DFT results

rVV10 predicts that ZrMoS4 (Pm) has a lowest optical phonon frequency at Γ (imaginary shown as negative) of 107.1 cm-1.

HISS+SOC predicts that Ta3In (P4/mmm) (-1.2% biaxial strain in the (100) plane) has a lowest optical phonon frequency at Γ (imaginary shown as negative) of 116.5 cm-1.

PET-OMAD-S (machine-learned potential) predicts that Ga5N3P2 (R-3m) has a lowest optical phonon frequency at Γ (imaginary shown as negative) of 66.45 cm-1.

r2SCAN predicts that c-Zr3N4 (+2% biaxial strain in the (001) plane) has a lowest optical phonon frequency at Γ (imaginary shown as negative) of 114.2 cm-1.

SevenNet-0+D3(BJ) (machine-learned potential) predicts that Ga4Al3As7 (C2) (C2 order with 62% unlike pairs) has a lowest optical phonon frequency at Γ (imaginary shown as negative) of 73.20 cm-1.

PBEsol gives Na3HgF6 (R3) (at 8 GPa) a lowest optical phonon frequency at Γ (imaginary shown as negative) of 76.00 cm-1.

PET-OMat-S (machine-learned potential) predicts that WNbC2 (R3m) has a lowest optical phonon frequency at Γ (imaginary shown as negative) of 144.3 cm-1.

PBEsol gives Ag2Ga2SSe3 (C2) (-0.8% biaxial strain in the (001) plane) a lowest optical phonon frequency at Γ (imaginary shown as negative) of 21.81 cm-1.

optB88-vdW gives InSn (P4/mmm) (at 2 GPa) a lowest optical phonon frequency at Γ (imaginary shown as negative) of 23.60 cm-1.

PET-OMAD-S (machine-learned potential) gives Nb2Mo3 (R-3m) (at 6 GPa) a lowest optical phonon frequency at Γ (imaginary shown as negative) of 196.3 cm-1.

PBEsol gives Ag2SnPbBr6 (Cm) a lowest optical phonon frequency at Γ (imaginary shown as negative) of 12.33 cm-1, an average high-frequency dielectric constant of 4.745 and a mean long-wavelength refractive index of 2.178.